Calculated properties

## AlIn3As4 in R3m, uniaxially strained by +2.4% along [11-20]
SOGGA results
softest optical mode frequency at q = 0 (negative if unstable): 34.46 1/cm

## FePt in P4/mmm, on the lattice of TaPt
MACE-MPA-0 (machine-learned potential) results
softest optical mode frequency at q = 0 (negative if unstable): 70.67 1/cm

## PbZr3Ca4O12 in Im-3m
MACE-MPA-0 (machine-learned potential) results
softest optical mode frequency at q = 0 (negative if unstable): -228.4 1/cm

## Zr2InAlC in P4/mmm
PET-OMAD-S (machine-learned potential) results
softest optical mode frequency at q = 0 (negative if unstable): 118.1 1/cm

## Sn2As2Te5 in P-3m1, biaxially strained by +2% in the (0001) plane
rVV10 results
softest optical mode frequency at q = 0 (negative if unstable): -56.39 1/cm

## Pt3RhCu2Al6 in I4mm, -2% biaxial strain in the (001) plane
PET-OMat-S (machine-learned potential) results
softest optical mode frequency at q = 0 (negative if unstable): 53.42 1/cm

## NiAg2GeS4 in I-4
PET-OMat-S (machine-learned potential) results
softest optical mode frequency at q = 0 (negative if unstable): 41.74 1/cm

## Nb3ZrC4 in Pm-3m
SevenNet-0 (machine-learned potential) results
softest optical mode frequency at q = 0 (negative if unstable): 46.29 1/cm

## Zr3TeSe5 in P31m
HSE06+D3(BJ) results
softest optical mode frequency at q = 0 (negative if unstable): 71.00 1/cm

## Pt7Cu in Fm-3m
r2SCAN results
softest optical mode frequency at q = 0 (negative if unstable): 85.87 1/cm
electron-phonon coupling constant λ: 0.475
electron mean free path λ (300 K): 6.420 nm

## Al3Ga2AgMg3 in P-62m
HSE06 results
softest optical mode frequency at q = 0 (negative if unstable): 97.41 1/cm

## WCu2Br6 in R-3
r²SCAN+rVV10 results
softest optical mode frequency at q = 0 (negative if unstable): 46.67 1/cm

## CGe2Si5 in P3m1
HSE06 results
softest optical mode frequency at q = 0 (negative if unstable): 73.98 1/cm

## InTi4C2P in P-6m2
PET-OMat-S (machine-learned potential) results
softest optical mode frequency at q = 0 (negative if unstable): 74.45 1/cm

## Pd3NiSi8 in Pm-3m
SevenNet-0 (machine-learned potential) results
softest optical mode frequency at q = 0 (negative if unstable): -31.87 1/cm

## Al2Au2Se3S in Pm
HSE06+D3 results
softest optical mode frequency at q = 0 (negative if unstable): 42.48 1/cm